Computed values

| Formula | Symmetry | Functional | Result |
|---|---|---|---|
| h-scandium mononitride | - | PBE | unit cell volume 54.10 Å³; number of formula units Z 2 |
| HfNbO4 | P21, #4 | LDA | unit-cell volume (Z = 2) 129.5 Å³ |